[r2SCAN] B2CGdRh2 (I4/mmm), Gd-155 Mossbauer data: isomer shift against a source in SmPd3 (Gd) = 0.59 mm/s, quadrupole coupling (Gd) = 0.46 mm/s, field gradient Vzz (Gd) = 1.04 ×10²¹ V/m², field gradient's asymmetry (Gd) = 0.00
[r2SCAN] F3Gd2N (Ibam), Gd-155 Mossbauer data: isomer shift against a source in SmPd3 (Gd) = 0.52 mm/s, quadrupole coupling (Gd) = -8.46 mm/s, field gradient Vzz (Gd) = -19.2 ×10²¹ V/m², field gradient's asymmetry (Gd) = 0.16
[r2SCAN] orthorhombic GdInO3, Gd-155 Mossbauer data: isomer shift against a source in SmPd3 (Gd) = 0.52 mm/s, quadrupole coupling (Gd) = -8.91 mm/s, field gradient Vzz (Gd) = -20.2 ×10²¹ V/m², field gradient's asymmetry (Gd) = 0.70